Simulation summary

Compound; Space group; Theory; Result
HfTi3C3N; R3m; PET-OMat-S (machine-learned potential); "unit cell volume (hexagonal axes) 255.9 Å³; number of formula units Z 3"
Ti5Ru; Cmmm; HISS; "unit cell volume 193.1 Å³; number of formula units Z 2; volume per atom 16.09 Å³"
KBeSnCl5; C2/c; r²SCAN+rVV10; "conventional cell volume 882.2 Å³; number of formula units Z 4"
CsNaLiAlO3; Cc; r2SCAN; conventional cell volume (Z = 4) 422.5 Å³
CoNiB2; Pmn21; PBEsol; "unit cell volume 61.62 Å³; number of atoms in the cell 8"
Ti6AlC4; Cmcm; r2SCAN; "conventional cell volume 531.5 Å³; number of atoms in the cell 44; volume per atom 12.08 Å³"
Zr2LiS4; P2/m; HSE06; "unit cell volume (Z = 1) 143.4 Å³; volume per atom 20.49 Å³"
AgCuAl2S2Te2; C2; HISS; unit cell volume (Z = 2) 387.0 Å³
USb; Pm-3m; MACE-MPA-0 (machine-learned potential); "unit cell volume 51.79 Å³; number of atoms in the cell 2; volume per atom 25.89 Å³"
ZrTaC2; P4mm; r2SCAN; cell volume (12 atoms) 144.0 Å³
MnIr; P63/mmc; r2SCAN; "unit cell volume 55.40 Å³; number of atoms in the cell 4"
Sn3Ge12C; P3m1; GFN1-xTB (tight binding); "unit cell volume (16 atoms) 387.1 Å³; volume per atom 24.19 Å³"
AuGeP; R3m; WC; unit-cell volume (hexagonal axes, 9 atoms) 162.9 Å³
SnTe; P63/mmc; PET-MAD-S 1.6 (machine-learned potential); "unit cell volume (Z = 2) 132.2 Å³; volume per atom 33.05 Å³"
Hf2Ta2B2C3; P-3m1; r2SCAN; conventional cell volume (9 atoms) 98.82 Å³
Hg3SeTe2; P63mc; SOGGA; "cell volume 387.4 Å³; number of formula units Z 2; volume per atom 32.28 Å³"
AuCuAl2; P3m1; optB88-vdW; unit cell volume (Z = 1) 63.36 Å³
RuCoNi; P3m1; PBEsol; unit-cell volume (3 atoms) 34.64 Å³
BaPbZr2O6; Pmm2; MACE-MPA-0 (machine-learned potential); "unit cell volume 153.4 Å³; number of formula units Z 1; volume per atom 15.34 Å³"
InSeI; C2/m; HSE06+D3; "unit cell volume 439.8 Å³; number of atoms in the cell 12; volume per atom 36.65 Å³"
GaAl2NP2; P3m1; PET-MAD-S 1.6+D3(BJ) (machine-learned potential); "cell volume 100.1 Å³; number of atoms in the cell 6"
LaAlGe2; P-3m1; r2SCAN; "cell volume V (8 atoms) 184.3 Å³; volume per atom 23.04 Å³"
Ba2Ca3Al3Ge4; P-62m; r2SCAN; "volume of the conventional unit cell 330.7 Å³; number of atoms in the cell 12; volume per atom 27.56 Å³"
BaRu2AsP; I4mm; HSE06; "unit-cell volume 203.5 Å³; number of atoms in the cell 10"
Mg5TiIr6; Immm; PBEsol; "unit cell volume 349.6 Å³; number of formula units Z 2"
AlGaAs2; P1; PET-MAD-S 1.6+D3(BJ) (machine-learned potential); "unit cell volume 180.4 Å³; number of formula units Z 2"
V3Mn2Al; P4/mmm; r2SCAN; "unit cell volume 74.59 Å³; number of formula units Z 1; volume per atom 12.43 Å³"
Y3AuZn2; P4/mmm; AM05; volume of the conventional unit cell (Z = 1) 132.0 Å³
CuScSn; P63mc; r2SCAN; volume of the conventional unit cell (6 atoms) 114.4 Å³
BaBe5P4; I-4; r2SCAN; unit-cell volume (20 atoms) 307.0 Å³
Ga7AlP8; P3m1; PBEsol; "conventional cell volume (16 atoms) 322.1 Å³; volume per atom 20.13 Å³"
TaWMo2Se8; Imm2; rev-vdW-DF2; "unit cell volume 500.7 Å³; number of atoms in the cell 24"